{"compound": "monoclinic Y2Se3", "space_group": "P2_1/m, No. 11", "method": "r2SCAN+rVV10", "average partial charge on yttrium by Bader partitioning [e]": 1.95, "average partial charge on selenium by Bader partitioning [e]": -1.30}
{"compound": "tetragonal AlB4N5", "space_group": "I-4m2, No. 119", "system": "(001) plane strained biaxially by -1.5%", "method": "r²SCAN", "lowest optical phonon frequency at Γ (imaginary shown as negative) [cm-1]": 252.2, "ε∞ (isotropic average)": 4.526, "directionally averaged long-wavelength refractive index": 2.127, "birefringence (ne − no)": 0.026}
{"compound": "monoclinic As3N5", "space_group": "C2/c, No. 15", "system": "external pressure of 5 GPa", "method": "r²SCAN", "maximum distance from As to its first-shell neighbors [Å]": 1.844, "(V − V0)/V0 [%]": -5.010}
{"compound": "monoclinic MnCr2Se3S", "space_group": "Cm, No. 8", "method": "HSE06", "computed band gap [eV]": 1.36}
{"compound": "Sr2Ir3Zn2", "space_group": "C2/m", "method": "r²SCAN", "plasma frequency ωp [eV]": 2.54, "rms band velocity at the Fermi level [×10⁵ m/s]": 4.15, "ρ0 × λ [×10⁻¹⁶ Ω m²]": 32.7, "plasma frequency along the direction where it is lowest [eV]": 1.76, "largest principal plasma frequency [eV]": 3.29, "ρλ product along the best axis [×10⁻¹⁶ Ω m²]": 20.5}
{"compound": "orthorhombic MoCr2Si6", "space_group": "C222, No. 21", "system": "T = 300 K", "method": "r²SCAN", "a-axis lattice thermal conductivity [W m-1 K-1]": 18, "phonon thermal conductivity along b [W m-1 K-1]": 19, "c-axis lattice thermal conductivity [W m-1 K-1]": 22}
{"compound": "film of Fd-3m Ge (110) on F-43m GaAs (110)", "method": "r2SCAN+rVV10 with HSE06 band edges", "VBO (Ge − GaAs) [eV]": 0.59, "measured": "the interface of Ge with GaAs: valence band offset 0.49 eV (in size, average over several faces, amorphous and crystalline Ge, photoemission)"}
{"compound": "monoclinic CsRb2ThI8", "space_group": "P2/m, No. 10", "method": "r2SCAN+rVV10", "computed band gap [eV]": 0.00}
{"compound": "ZrSiSe–ML MoSi2N4 interface", "method": "r2SCAN+rVV10", "work of adhesion W_adh for rigid separation [J/m2]": 0.305, "out-of-plane spacing between the 2D layer and the electrode [Å]": 3.336, "WF of the contact [eV]": 4.902, "vacuum-level shift ΔE_vac upon sheet adsorption [eV]": -0.079}
{"compound": "tetragonal MgVCu4Al2", "space_group": "P4/mmm, No. 123", "method": "r²SCAN", "E_f [eV per atom]": -0.15}
{"compound": "orthorhombic La5In2Ga", "space_group": "Pbam, No. 55", "method": "r²SCAN", "product of resistivity and electron mean free path along the least favourable axis [×10⁻¹⁶ Ω m²]": 61.5}
{"compound": "Sr2ZnP2", "space_group": "Cmc21", "method": "r2SCAN+rVV10", "E_f [eV per atom]": -1.12}
{"compound": "chalcopyrite CdGeP2", "system": "at the r²SCAN equilibrium geometry", "method": "r2SCAN with spin-orbit coupling", "computed band gap [eV]": 1.25, "measured": "band gap 1.72 eV (chalcopyrite)"}
{"compound": "rhombohedral CuBe", "space_group": "R-3m, No. 166", "method": "PBEsol", "theoretical density [g/cm3]": 6.31, "energy above the convex hull of competing phases [meV per atom]": 49, "density of states at the Fermi level [per eV per atom]": 0.31}
{"compound": "monoclinic C6H16Br2GeP2", "space_group": "C2/c, No. 15", "method": "r2SCAN+rVV10", "energy above the hull (EAH) [meV per atom]": 23, "cohesion energy [eV per atom]": 3.88, "theoretical density [g/cm3]": 2.12}
{"compound": "triclinic Ag2W2O7", "space_group": "P-1, No. 2", "system": "strontium-on-silver substitution, site multiplicity 2, Wyckoff letter i, coordinates 0.22, 0.83, 0.54", "method": "r2SCAN with HSE06 band edges", "remark": "further charges may be stable", "number of unpaired spins in charge state +1": 0.00, "number of unpaired spins in charge state 0": 1}
{"compound": "monoclinic Au3F8", "space_group": "P2_1/c, No. 14", "method": "r2SCAN+rVV10", "average Bader volume of Au [Å3]": 17.0, "average Bader volume of F [Å3]": 12.9}
{"compound": "tetragonal Ba2Y2Bi2S", "space_group": "I4/mmm, No. 139", "method": "HSE12s", "computed band gap [eV]": 0.00}
{"compound": "rhombohedral Pd3S2", "space_group": "R32, No. 155", "method": "PBEsol+DMFT at 600 K with a fixed double counting", "proportion of states on the magnetic ions at the poorer edge of the DMFT band gap, defined as 0 if the gap is absent or set by a broad band [%]": 0.00}
{"compound": "tetragonal Hf2PdCu", "space_group": "P4/mmm, No. 123", "method": "PET-OMAD-S (machine-learned potential)", "lowest optical phonon frequency at Γ (imaginary shown as negative) [cm-1]": 81.39}
{"compound": "monoclinic Ba5SnTe6", "space_group": "C2/m, No. 12", "system": "fluorine-on-tellurium substitution, lattice site 8j, frac. coords. 0.24 0.34 0.74, grown under conditions where the defect forms most readily", "method": "r2SCAN+rVV10 with HSE06 band edges", "formation energy (EF = Eg/2) [eV]": 1.41}
{"compound": "monoclinic C4H5N9Zn", "space_group": "P2_1/c, No. 14", "method": "r2SCAN+rVV10", "H 1s electron count per atom (filled states)": 0.7, "occupied H 1s band center relative to the valence band maximum [eV]": -5.42}
{"compound": "Cr6CoRh", "space_group": "P-4m2", "method": "r²SCAN", "remark": "doubtful: it includes the strain energy of another functional's geometry", "E_f [eV per atom]": 0.27}
{"compound": "orthorhombic MgSiAsP", "space_group": "I2_12_12_1, No. 24", "system": "1/1 superlattice", "method": "PBEsol+D3(BJ)", "harmonic average of the effective mass of holes over crystal directions [mₑ]": 0.284}
{"compound": "tetragonal Sc2TiPtN", "space_group": "P4/mmm, No. 123", "method": "PBEsol", "lowest optical phonon frequency at Γ (imaginary shown as negative) [cm-1]": 78.24}
{"compound": "AgAsSe2", "space_group": "R-3", "method": "r2SCAN+rVV10", "E_f [eV per atom]": -0.14, "measured": "AgAsSe2 (phase not stated): formation enthalpy -0.141 eV/atom (298 K, EMF)"}
{"compound": "trigonal Ba3Fe3NbSi2O14", "space_group": "P321, No. 150", "system": "T = 300 K", "method": "r2SCAN+U", "ω at 50% κph accumulation [cm-1]": 45, "ω at 90% κph accumulation [cm-1]": 211}
{"compound": "orthorhombic Cu5Te4", "space_group": "Pmm2, No. 25", "method": "r²SCAN", "E_f [eV per atom]": -0.08}
{"compound": "trigonal CsNaPH(11-20) slab", "space_group": "P3m1, No. 156", "system": "d_slab = 15.2 Å", "method": "HISS", "computed minimum direct band gap [eV]": 1.866}
{"compound": "monoclinic K4Mo2O6S2·3H2O", "space_group": "C2/c, No. 15", "method": "r2SCAN shifted to the HSE06 gap", "zero-frequency electronic refractive index": 1.78, "electronic contribution to the dielectric constant": 3.19, "refractive index n (λ = 589 nm)": 1.84, "long-wavelength birefringence": 0.098, "birefringence value (Δn) at λ = 589 nm": 0.126, "Abbe number": 20}
{"compound": "monoclinic TmMoO4F", "space_group": "C2/m, No. 12", "system": "oxygen antisite on the fluorine site, growth conditions giving the lowest defect formation energy", "method": "r2SCAN with HSE06 band edges", "formation energy (EF = Eg/2) [eV]": 1.95}
{"compound": "tetragonal FrRb2VTe4", "space_group": "I-42m, No. 121", "system": "using the FrRb2TaTe4 cell parameters", "method": "PBEsol", "electron band mass [mₑ]": 0.88}